First-principles data

r2SCAN+rVV10 gives Pd₃In₂Bi₂ (R3̄m) a permittivity at 633 nm (ε1) of -4.0 and a permittivity at 633 nm (ε2) of 16.

DFT (r2SCAN) gives La₃CoIn (P6₃/mmc) a permittivity at 633 nm (ε1) of -3.9 and a permittivity at 633 nm (ε2) of 19.

DFT (r2SCAN) gives La₄Pt₂Au₅ (P2/m) a permittivity at 633 nm (ε1) of -1.2 and a permittivity at 633 nm (ε2) of 12.

DFT (r2SCAN) gives Ca6ZnGa5 (Cmmm) a permittivity at 633 nm (ε1) of -10 and a permittivity at 633 nm (ε2) of 12.